Computed values

ordered Hf0.5Zr0.5O2 (space group Pc), Ta–Al defect pair (TaHf–AlZr), an ordered alloy by PBE0 (remark: some electrons of Al_Zr–Ta_Hf(-3) may be the host's own; some electrons of Al_Zr–Ta_Hf(-4) may be the host's own) → transition level above valence band (-3/-4) 5.63 eV
Ca2VO4Cl (space group Pbcm), N dopant on an O site (N_O), site 8e at 0.46 0.23 0.62 by DD-RSH-CAM (remark: further charges may be stable) → transition level above valence band (+3/+2) 1.31 eV, transition level below conduction band (+3/+2) 5.49 eV, transition level above valence band (+2/+1) 1.93 eV, transition level below conduction band (+2/+1) 4.87 eV, transition level above valence band (+1/0) 2.73 eV, transition level below conduction band (+1/0) 4.07 eV
olivine-type Mg2SiS4 (space group Pnma), P on Si's site by r²SCAN with HSE06 band edges → transition level above valence band (+1/-1) 2.60 eV, transition level below conduction band (+1/-1) 1.43 eV, transition level above valence band (-1/-3) 3.70 eV, transition level below conduction band (-1/-3) 0.32 eV
Na3Cd2AsO6 (space group C2/m), vanadium dopant on a Cd site by DD-RSH-CAM (remark: further charges may be stable) → transition level above valence band (+3/+2) 1.01 eV, transition level below conduction band (+3/+2) 3.56 eV, transition level above valence band (+2/+1) 1.36 eV, transition level below conduction band (+2/+1) 3.21 eV
ErCuS2 (erbium copper sulfide) (space group Pnma), vacancy on the Cu sublattice (VCu) by r²SCAN with HSE06 band edges (remark: 4f levels left out) → transition level above valence band (0/-1) 0.05 eV, transition level below conduction band (0/-1) 2.60 eV
ordered In0.5Ga0.5N (space group I-42d), H in an interstitial position (H_i) by r²SCAN with HSE06 band edges → transition level above valence band (+1/0) 1.49 eV, transition level below conduction band (+1/0) 0.01 eV
KErO2 (potassium erbium oxide) (space group R-3m), H in an interstitial position (H_i) by DD-RSH-CAM (remark: 4f levels left out) → transition level above valence band (+1/-1) 5.04 eV, transition level below conduction band (+1/-1) 2.30 eV
Sc2S3 (space group P-1), interstitial H by r²SCAN with HSE06 band edges → transition level above valence band (+1/-1) 1.83 eV, transition level below conduction band (+1/-1) 0.40 eV
PbZrO3 (lead zirconium oxide) (space group Amm2), vacancy on the O sublattice (VO), site 4e at 0.5 0.23 0.15 by DD-RSH-CAM (remark: further charges may be stable; By its imaginary polar vibration the perfect crystal would distort at 0 K, and these numbers are for the undistorted form) → transition level above valence band (+2/0) 3.31 eV, transition level below conduction band (+2/0) 0.88 eV, transition level above valence band (0/-2) 3.85 eV, transition level below conduction band (0/-2) 0.34 eV
alpha-GeS, Al dopant on a Ge site (AlGe) by DD-RSH-CAM (remark: further charges may be stable) → transition level above valence band (+1/-1) 0.97 eV, transition level below conduction band (+1/-1) 0.68 eV
ZnSnAsP (space group I212121), C dopant on an As site (CAs) by DFT-HSE06 → transition level above valence band (0/-1) 0.02 eV, transition level below conduction band (0/-1) 1.12 eV
Ba2OSe (space group Pmn21), H in an interstitial position (H_i) by DD-RSH-CAM → transition level above valence band (+1/-1) 2.80 eV, transition level below conduction band (+1/-1) 0.84 eV
AlTaO4 (aluminum tantalum oxide) (space group Pbcn), vacancy on the Ta sublattice (VTa) by r²SCAN with HSE06 band edges → transition level above valence band (-3/-4) 1.99 eV, transition level below conduction band (-3/-4) 2.96 eV, transition level above valence band (-4/-5) 2.06 eV, transition level below conduction band (-4/-5) 2.90 eV
CaAl4O7 (space group C2/c), Al vacancy, site 8f at 0.12 0.44 0.74 by r²SCAN with HSE06 band edges → transition level above valence band (-1/-2) 1.77 eV, transition level below conduction band (-1/-2) 4.05 eV, transition level above valence band (-2/-3) 3.11 eV, transition level below conduction band (-2/-3) 2.71 eV
wurtzite-stannite Cu2CdSnS4, In dopant on a Cd site (InCd) by DD-RSH-CAM → transition level above valence band (+1/0) 1.55 eV, transition level below conduction band (+1/0) 0.01 eV
Ba2Ga6O11 (barium gallium oxide) (space group Pnnm), Si dopant on a Ga site (SiGa), site 8h at 0.11 0.29 0.21 by DD-RSH-CAM → transition level above valence band (+1/0) 6.24 eV, transition level below conduction band (+1/0) 0.03 eV